Within DFT (r2SCAN), Ba2LaSbO6 (Fm-3m) is found to have a number of electrons in occupied 5p states per Ba atom of 5.9, a centre of gravity of the occupied Ba 5p states with respect to the top of the valence band of -11.11 eV, a number of electrons in occupied 5d states per La atom of 1.4, a centre of gravity of the occupied La 5d states with respect to the top of the valence band of -2.31 eV, a number of electrons in occupied 4f states per La atom of 0.3 and a centre of gravity of the occupied La 4f states with respect to the top of the valence band of -1.27 eV.
Within DFT (r2SCAN), In3Pt2Ba (C2/m, No. 12) is found to have a number of electrons in occupied 5p states per Ba atom of 5.9, a centroid of the occupied Ba 5p PDOS (E_F = 0) of -13.50 eV, a number of electrons in occupied 5d states per Pt atom of 9.1, a centroid of the occupied Pt 5d PDOS (E_F = 0) of -3.06 eV, a number of electrons in occupied 5s states per In atom of 1.2 and a centroid of the occupied In 5s PDOS (E_F = 0) of -5.74 eV.
PtLa2Si3 (Fmmm, No. 69) was studied in DFT (r2SCAN), where its number of electrons in occupied 3p states per Si atom equals 2.9 and its centroid of the occupied Si 3p PDOS (E_F = 0) equals -3.26 eV.
Y6CO5 (C2/m, No. 12) was studied in DFT (r2SCAN), where its number of electrons in occupied 4d states per Y atom equals 1.8, its centroid of the occupied Y 4d PDOS (E_F = 0) equals -4.05 eV, its number of electrons in occupied 2p states per C atom equals 3.3, its centroid of the occupied C 2p PDOS (E_F = 0) equals -3.04 eV, its number of electrons in occupied 2p states per O atom equals 4.9 and its centroid of the occupied O 2p PDOS (E_F = 0) equals -6.50 eV.
Sn2CdBeAs4 (I-4, No. 82) was studied in r2SCAN+rVV10, where its number of electrons in occupied 4d states per Cd atom equals 10, its centre of gravity of the occupied Cd 4d states with respect to the top of the valence band equals -8.53 eV, its number of electrons in occupied 5s states per Sn atom equals 1.3, its centre of gravity of the occupied Sn 5s states with respect to the top of the valence band equals -7.99 eV, its number of electrons in occupied 5p states per Sn atom equals 2.2 and its number of electrons in occupied 4s states per As atom equals 1.6.
Within DFT (r2SCAN), K2IrNH3Cl5 (Pnma, No. 62) is found to have a number of electrons in occupied 1s states per H atom of 0.4, a centre of gravity of the occupied H 1s states with respect to the top of the valence band of -8.05 eV, a number of electrons in occupied 3p states per Cl atom of 5.5 and a centre of gravity of the occupied Cl 3p states with respect to the top of the valence band of -2.92 eV.
Within DFT (r2SCAN), Ru2LaP2 (I4/mmm, No. 139) is found to have a number of electrons in occupied 3p states per P atom of 3.4 and a centroid of the occupied P 3p PDOS (E_F = 0) of -4.77 eV.
Within DFT (r2SCAN), ZrMn2Pt9 (P4/mmm) is found to have a number of electrons in occupied 4d states per Zr atom of 2.9, a centroid of the occupied Zr 4d PDOS (E_F = 0) of -3.77 eV, a number of electrons in occupied 3d states per Mn atom of 5.5, a centroid of the occupied Mn 3d PDOS (E_F = 0) of -2.89 eV, a number of electrons in occupied 5d states per Pt atom of 9.0 and a centroid of the occupied Pt 5d PDOS (E_F = 0) of -3.49 eV.
Within DFT (r2SCAN), TaLaSr2N4 (Pmn21, No. 31) is found to have a number of electrons in occupied 2p states per N atom of 4.3 and a centre of gravity of the occupied N 2p states with respect to the top of the valence band of -1.59 eV.
Within DFT (r2SCAN), FeTb2Si2 (C2/m, No. 12) is found to have a number of electrons in occupied 5d states per Tb atom of 2.2, a centroid of the occupied Tb 5d PDOS (E_F = 0) of -2.34 eV, a number of electrons in occupied 3d states per Fe atom of 6.8, a centroid of the occupied Fe 3d PDOS (E_F = 0) of -2.48 eV, a number of electrons in occupied 3p states per Si atom of 3.1 and a centroid of the occupied Si 3p PDOS (E_F = 0) of -2.80 eV.
Ir3CuBa2O12 (P-1, No. 2) was studied in r2SCAN+U, where its number of electrons in occupied 2p states per O atom equals 4.9 and its centroid of the occupied O 2p PDOS (E_F = 0) equals -3.66 eV.
Zn5Ir2 (C2/c, No. 15) was studied in DFT (r2SCAN), where its number of electrons in occupied 5d states per Ir atom equals 8.6, its centroid of the occupied Ir 5d PDOS (E_F = 0) equals -2.57 eV, its number of electrons in occupied 3d states per Zn atom equals 10 and its centroid of the occupied Zn 3d PDOS (E_F = 0) equals -7.40 eV.
Within DFT (r2SCAN), LaCuAl4 (Cmcm) is found to have a number of electrons in occupied 3p states per Al atom of 2.1 and a centroid of the occupied Al 3p PDOS (E_F = 0) of -3.46 eV.
Within r2SCAN+U, Mn2P3O10 (P-1, No. 2) is found to have a number of electrons in occupied 3d states per Mn atom of 5.0, a centre of gravity of the occupied Mn 3d states with respect to the top of the valence band of -2.71 eV, a number of electrons in occupied 3p states per P atom of 1.1, a centre of gravity of the occupied P 3p states with respect to the top of the valence band of -6.26 eV, a number of electrons in occupied 2p states per O atom of 5.0 and a centre of gravity of the occupied O 2p states with respect to the top of the valence band of -3.82 eV.
FeBi12O20 (I222, No. 23) was studied in r2SCAN+U, where its number of electrons in occupied 6s states per Bi atom equals 1.7, its centre of gravity of the occupied Bi 6s states with respect to the top of the valence band equals -8.34 eV, its number of electrons in occupied 6p states per Bi atom equals 1.4, its centre of gravity of the occupied Bi 6p states with respect to the top of the valence band equals -3.54 eV, its number of electrons in occupied 3d states per Fe atom equals 5.7 and its centre of gravity of the occupied Fe 3d states with respect to the top of the valence band equals -4.85 eV.
MnSr2Sb2 (Pnma, No. 62) was studied in r2SCAN+rVV10, where its number of electrons in occupied 3d states per Mn atom equals 5.5, its centre of gravity of the occupied Mn 3d states with respect to the top of the valence band equals -3.27 eV, its number of electrons in occupied 5s states per Sb atom equals 1.8, its centre of gravity of the occupied Sb 5s states with respect to the top of the valence band equals -8.70 eV, its number of electrons in occupied 5p states per Sb atom equals 4.8 and its centre of gravity of the occupied Sb 5p states with respect to the top of the valence band equals -1.71 eV.
Within DFT (r2SCAN), In5ZnMg4 (P4/mmm, No. 123) is found to have a number of electrons in occupied 3d states per Zn atom of 10, a centroid of the occupied Zn 3d PDOS (E_F = 0) of -7.66 eV, a number of electrons in occupied 5s states per In atom of 1.4, a centroid of the occupied In 5s PDOS (E_F = 0) of -5.42 eV, a number of electrons in occupied 5p states per In atom of 2.7 and a centroid of the occupied In 5p PDOS (E_F = 0) of -3.18 eV.
Within r2SCAN+U, MoSnF5 (C2/c, No. 15) is found to have a number of electrons in occupied 5s states per Sn atom of 1.8, a centre of gravity of the occupied Sn 5s states with respect to the top of the valence band of -3.44 eV, a number of electrons in occupied 5p states per Sn atom of 0.8, a centre of gravity of the occupied Sn 5p states with respect to the top of the valence band of -4.26 eV, a number of electrons in occupied 4d states per Mo atom of 3.8 and a centre of gravity of the occupied Mo 4d states with respect to the top of the valence band of -2.54 eV.
Within DFT (r2SCAN), SnInPt2Ca (P21/m, No. 11) is found to have a number of electrons in occupied 5s states per Sn atom of 1.5, a centroid of the occupied Sn 5s PDOS (E_F = 0) of -7.93 eV, a number of electrons in occupied 5p states per Sn atom of 2.9 and a centroid of the occupied Sn 5p PDOS (E_F = 0) of -3.56 eV.
Within DFT (r2SCAN), In5Ni2La4 (P2/m, No. 10) is found to have a number of electrons in occupied 5d states per La atom of 2.3, a centroid of the occupied La 5d PDOS (E_F = 0) of -2.01 eV, a number of electrons in occupied 4f states per La atom of 0.2, a centroid of the occupied La 4f PDOS (E_F = 0) of -1.29 eV, a number of electrons in occupied 3d states per Ni atom of 8.9 and a centroid of the occupied Ni 3d PDOS (E_F = 0) of -1.80 eV.
Ti5KS8 (C2/m, No. 12) was studied in DFT (r2SCAN), where its number of electrons in occupied 3p states per K atom equals 6.0, its centroid of the occupied K 3p PDOS (E_F = 0) equals -14.96 eV, its number of electrons in occupied 3d states per Ti atom equals 2.8, its centroid of the occupied Ti 3d PDOS (E_F = 0) equals -3.07 eV, its number of electrons in occupied 3p states per S atom equals 4.7 and its centroid of the occupied S 3p PDOS (E_F = 0) equals -4.08 eV.
Y5CS5 (C2/m, No. 12) was studied in DFT (r2SCAN), where its number of electrons in occupied 4d states per Y atom equals 1.9, its number of electrons in occupied 2p states per C atom equals 3.4, its centroid of the occupied C 2p PDOS (E_F = 0) equals -2.15 eV, its number of electrons in occupied 3p states per S atom equals 4.7 and its centroid of the occupied S 3p PDOS (E_F = 0) equals -4.34 eV.
Y3CBi (Cmmm, No. 65) was studied in DFT (r2SCAN), where its number of electrons in occupied 4d states per Y atom equals 2.0, its number of electrons in occupied 2p states per C atom equals 3.3, its centroid of the occupied C 2p PDOS (E_F = 0) equals -2.52 eV, its number of electrons in occupied 6s states per Bi atom equals 1.6, its centroid of the occupied Bi 6s PDOS (E_F = 0) equals -11.56 eV and its number of electrons in occupied 6p states per Bi atom equals 3.8.
Within DFT (r2SCAN), SnZn3Pd4Sr2 (P-4m2, No. 115) is found to have a number of electrons in occupied 4d states per Pd atom of 9.6, a centroid of the occupied Pd 4d PDOS (E_F = 0) of -3.09 eV, a number of electrons in occupied 3d states per Zn atom of 10, a centroid of the occupied Zn 3d PDOS (E_F = 0) of -7.26 eV, a number of electrons in occupied 5s states per Sn atom of 1.6 and a centroid of the occupied Sn 5s PDOS (E_F = 0) of -7.51 eV.
Within r2SCAN+rVV10, CuMo6Te6 (C2/m) is found to have a number of electrons in occupied 3d states per Cu atom of 9.8, a centroid of the occupied Cu 3d PDOS (E_F = 0) of -2.25 eV, a number of electrons in occupied 4d states per Mo atom of 5.2, a centroid of the occupied Mo 4d PDOS (E_F = 0) of -2.45 eV, a number of electrons in occupied 5s states per Te atom of 1.8 and a centroid of the occupied Te 5s PDOS (E_F = 0) of -11.29 eV.
Within DFT (r2SCAN), Pt3NiLa2Si4 (P-4m2, No. 115) is found to have a number of electrons in occupied 5d states per La atom of 2.3, a centroid of the occupied La 5d PDOS (E_F = 0) of -2.94 eV, a number of electrons in occupied 4f states per La atom of 0.2, a centroid of the occupied La 4f PDOS (E_F = 0) of -2.27 eV, a number of electrons in occupied 3d states per Ni atom of 8.9 and a centroid of the occupied Ni 3d PDOS (E_F = 0) of -1.89 eV.
Within DFT (r2SCAN), RbZnBP2O8 (P-1) is found to have a number of electrons in occupied 3p states per P atom of 1.1, a centre of gravity of the occupied P 3p states with respect to the top of the valence band of -5.28 eV, a number of electrons in occupied 2p states per O atom of 5.1 and a centre of gravity of the occupied O 2p states with respect to the top of the valence band of -2.86 eV.
C3H8N2S2 (P21/c, No. 14) was studied in r2SCAN+rVV10, where its number of electrons in occupied 2p states per C atom equals 2.6, its centre of gravity of the occupied C 2p states with respect to the top of the valence band equals -5.94 eV, its number of electrons in occupied 1s states per H atom equals 0.6, its centre of gravity of the occupied H 1s states with respect to the top of the valence band equals -6.84 eV, its number of electrons in occupied 2p states per N atom equals 3.7 and its centre of gravity of the occupied N 2p states with respect to the top of the valence band equals -7.31 eV.
GaCu5BaP2 (P4/mmm, No. 123) was studied in DFT (r2SCAN), where its number of electrons in occupied 4p states per Ga atom equals 2.8, its centroid of the occupied Ga 4p PDOS (E_F = 0) equals -3.97 eV, its number of electrons in occupied 3p states per P atom equals 4.4 and its centroid of the occupied P 3p PDOS (E_F = 0) equals -3.62 eV.
Bi2Zr3HfP2 (P3m1, No. 156) was studied in DFT (r2SCAN), where its number of electrons in occupied 6p states per Bi atom equals 3.6, its centroid of the occupied Bi 6p PDOS (E_F = 0) equals -2.72 eV, its number of electrons in occupied 3p states per P atom equals 3.7 and its centroid of the occupied P 3p PDOS (E_F = 0) equals -4.16 eV.
Within DFT (r2SCAN), Al3VNb12 (Pmmm, No. 47) is found to have a number of electrons in occupied 4d states per Nb atom of 4.3, a centroid of the occupied Nb 4d PDOS (E_F = 0) of -1.82 eV, a number of electrons in occupied 3d states per V atom of 3.8, a centroid of the occupied V 3d PDOS (E_F = 0) of -1.26 eV, a number of electrons in occupied 3p states per Al atom of 2.2 and a centroid of the occupied Al 3p PDOS (E_F = 0) of -2.43 eV.
NiPdAs (P-62m) was studied in DFT (r2SCAN), where its number of electrons in occupied 4p states per As atom equals 3.7 and its centroid of the occupied As 4p PDOS (E_F = 0) equals -5.20 eV.